Simulation summary

With DFT (r2SCAN), we obtain for orthorhombic Y-Sc-Ni compound YScNi2 in #38 a CIELAB lightness of 79, an a* of 1, a yellowness (b*) of 2 and a chroma C* of 3.
With r2SCAN+rVV10, we obtain for the point defect Vac(Bi)[0] in paraguanajuatite (Bi2Se3) (bismuth chemical potential at its upper limit) a defect formation energy without geometry optimisation of 3.51 eV.
Calculations on a random substitutional alloy of Fe0.5V1.5O3 in #15 with hybrid DFT (HSE06) yield a calculated bandgap energy of 1.96 eV.
Calculations on monoclinic Ag3BiF6 (silver bismuth fluoride) in #14 with DFT (r2SCAN) yield a hole effective mass along a of 1.2 m_0, a hole effective mass along b of 1.4 m_0 and an effective mass of holes along c* of 26 m_0.
Calculations on tetragonal Pt-Cu compound Pt3Cu in #139 with hybrid DFT (HSE06) (remark: doubtful: it includes the strain energy of another functional's geometry) yield a ΔH_f of -0.12 eV per atom.
Calculations on rhombohedral Li2YNpO6 (lithium yttrium neptunium oxide) in #148 with DFT (r2SCAN) yield a gap to the next-higher conduction band of 0.81 eV, a hole effective mass of 3.7 m_0, a density of states effective mass of holes of 19 m_0, an effective density of states in the valence band at 300 K of 2e+21 cm^-3 and a valence-band separation E_v1 − E_v2 of 0.01 eV.
With DFT (r2SCAN), we obtain for trigonal Y-Hf-Cu-Sn compound YHfCu2Sn2 in #164 an Y 4d projected DOS at the Fermi level (states/eV per Y atom) of 0.47, a Hf 5d projected DOS at the Fermi level (states/eV per Hf atom) of 0.85, a Cu 3d projected DOS at the Fermi level (states/eV per Cu atom) of 0.068, a Sn 5s projected DOS at the Fermi level (states/eV per Sn atom) of 0.005 and a Sn 5p projected DOS at the Fermi level (states/eV per Sn atom) of 0.15.
With DFT (r2SCAN), we obtain for orthorhombic KCuNpS3 (potassium copper neptunium sulfide) in #63 a maximum phonon frequency of 321 1/cm, a mean vibrational frequency of 173 1/cm, a Θ_D from the first moment of the phonon DOS of 331 K, a width of the largest phonon bandgap of 59 1/cm, a zero-point energy of 32.1 meV atom⁻¹ and a constant-volume specific heat capacity at 298 K of 0.321 kJ/(kg K).
Calculations on orthorhombic Ba3Sn2O7 (barium tin oxide) in #65 with r2SCAN+rVV10 yield a valence-band separation E_v1 − E_v2 of 0.04 eV.
Calculations on Fe–Si–B glass (77 at.% Fe, 7 at.% Si and 16 at.% B) with DFT (r2SCAN) (remark: a learned potential made the glass) yield a density d of 7.14 g cm⁻³.
Calculations on tetragonal V-Rh-Ga compound VRh6Ga in #123 with DFT (r2SCAN) yield a CIELAB lightness of 89, an a* of 0.00, a yellowness (b*) of 1 and a chroma C* of 1.
With r2SCAN + SOC, we obtain for electrons in matlockite (PbClF) in P4/nmm a maximum power factor divided by relaxation time at 300 K of 14 ×10¹⁰ W/(m K² s), a maximum power factor divided by relaxation time at 600 K of 31 ×10¹⁰ W/(m K² s) and a maximum power factor divided by relaxation time at 900 K of 45 ×10¹⁰ W/(m K² s).
Calculations on monoclinic NiSr2SbO6 in #12 with r2SCAN+U yield an electric field gradient (EFG) V_zz at strontium nuclei of -2.11 ×10²¹ V/m², a (V_xx − V_yy)/V_zz at the Sr site of 0.99, an absolute value of the nuclear quadrupole coupling constant of strontium of 15.6 MHz, a highest zero-field quadrupole resonance frequency of the Sr nuclei of 2.38 MHz, an electric field gradient (EFG) V_zz at nickel nuclei of -2.22 ×10²¹ V/m² and a (V_xx − V_yy)/V_zz at the Ni site of 0.01.
Calculations on cubic Cu4IrCo3Hf4Sc4 in #215 with PET-OMat-S (machine-learned potential) yield a VRH shear modulus G of 45.22 GPa, a modulus of elasticity (Hill average) of 121.2 GPa, an ω_max(Γ) of the simulation cell of 255.2 1/cm, a ΔH_mix relative to ScHfIrCu (F-43m) and ScHfCoCu (F-43m) of 1.897 meV atom⁻¹, a ν_VRH of 0.340 and an aggregate compressional wave velocity V_P of 4.415 km s⁻¹.
With DFT (r2SCAN), we obtain for Zr2RuO6 in P1 an atomic volume of 11.5 Å³/atom.
Calculations on monoclinic ThK2I5Br in #8 with PET-OMat-S+D3(BJ) (machine-learned potential) yield an ω_max(Γ) of the simulation cell of 170.1 1/cm.
With r2SCAN + SOC, we obtain for holes in the valence band of tetragonal C24H20BRb in #121 (remark: The holes are so heavy that they may hop rather than move in bands, which the calculation assumes) a thermoelectric power at 600 K and a carrier density of 1e+18 cm⁻³ of 813 uV/K, a thermoelectric power at 600 K and a carrier density of 1e+19 cm⁻³ of 614 uV/K, a thermoelectric power at 600 K and a carrier density of 1e+20 cm⁻³ of 415 uV/K and a thermoelectric power at 600 K and a carrier density of 1e+21 cm⁻³ of 210 uV/K.
With DFT (r2SCAN), we obtain for monoclinic ZrMn5P3 (zirconium manganese phosphide) in #11 a ΔH_f of -0.77 eV per atom.
Calculations on monoclinic CsTlN2O6 in #15 with DFT (r2SCAN) yield a 5p orbital population per Cs atom (occupied states) of 6.0, a mean energy of the filled cesium 5p states measured from the valence band edge of -6.00 eV, a 6s orbital population per Tl atom (occupied states) of 1.9, a mean energy of the filled thallium 6s states measured from the valence band edge of -2.30 eV, a 6p orbital population per Tl atom (occupied states) of 0.5 and a mean energy of the filled thallium 6p states measured from the valence band edge of -4.30 eV.
With r2SCAN+rVV10 with independent particles and HSE06's gap, where absorption reaches 1 per μm, we obtain for tetragonal SnTl2TeSe4 in #140 a photon energy at which the absorption coefficient reaches 1 μm⁻¹ of 0.73 eV.
Calculations on tetragonal Rh-Cu-Zn compound Rh2CuZn in #123 with DFT (r2SCAN) yield an interband ε_2 at 3 eV of 13 and an interband ε_2 at 5 eV of 4.9.
Calculations on tetragonal Mn-Fe-Al compound MnFeAl in #129 with DFT (r2SCAN) yield a bare intraband plasma frequency ħω_p of 3.79 eV, a smallest eigenvalue of the unscreened plasma frequency tensor of 2.48 eV, a lowest plasmon energy of 16.89 eV, a LSPR quality factor −ε′/ε″ (λ = 633 nm) of 0.18, a total solar absorptance of an opaque surface of 41 % and a T_lum (film thickness 10 nm) of 26 %.
With DFT (r2SCAN), we obtain for rhombohedral Y-Fe-Co compound Y3FeCo8 in #166 a magnetic moment of 1.09 μB per atom.
Calculations on triclinic C11H11IN4O in #2 with r2SCAN+rVV10 yield an energy above the convex hull of 220 meV atom⁻¹, an E_coh per atom of 4.89 eV per atom, a ρ_calc of 1.95 g cm⁻³ and a spin-orbit-corrected formation energy per atom of -0.102 eV per atom.